DFT results

| formula | space group | functional | result |
|---|---|---|---|
| K2NiF4-type La2CoO4 | - | GGA-PBE | cell volume V (14 atoms) 187.6 Å³; volume per atom 13.40 Å³ |
| AgZr6Al | P4/mmm | EAM (force field) | cell volume V 177.2 Å³; number of atoms in the cell 8 |
| B2 TiPt | - | GGA-PBEsol | cell volume V (2 atoms) 30.96 Å³ |
| Ta2Nb3C5 | Immm | r²SCAN | cell volume V 224.1 Å³; number of formula units Z 2; volume per atom 11.21 Å³ |
| DyPdPtIn | P4/nmm | GGA-PBE | cell volume V 157.5 Å³; number of formula units Z 2; volume per atom 19.69 Å³ |
| Ti2RhIrBi2 | I-42d | r2SCAN+D4 | cell volume V 484.3 Å³; number of formula units Z 4 |
| MgPdHg | P-3m1 | r²SCAN | cell volume V 105.4 Å³; number of formula units Z 2 |
| In5AlN6 | P31m | SCAN | cell volume V 174.3 Å³; number of atoms in the cell 12 |
| Pb | Fm-3m | PBEsol+SOC | cell volume V (4 atoms) 120.2 Å³; volume per atom 30.05 Å³ |
| CdCN2 | R-3m | PET-MAD-S 1.6 (machine-learned potential) | cell volume V (hexagonal axes, 12 atoms) 158.2 Å³ |
| MoSn2S6 | P-31m | vdW-DF | cell volume V (Z = 1) 217.4 Å³ |
| kesterite-type Cu2ZnGeSe4 | - | r²SCAN | cell volume V 348.7 Å³; number of formula units Z 2; volume per atom 21.79 Å³ |